Calculated properties

At the r²SCAN level, orthorhombic Y6Ag2Al in #71 shows a DOS at the Fermi level of 0.88 per eV per atom. At the r²SCAN level, cubic Ti3V in #225 shows a DOS at the Fermi level of 0.90 per eV per atom. According to r²SCAN, tetragonal U2Ni3PtSi4 in #115 has a DOS at the Fermi level of 0.65 per eV per atom. According to r²SCAN, ZrCo2RuB in P4/mmm has a DOS at the Fermi level of 0.38 per eV per atom.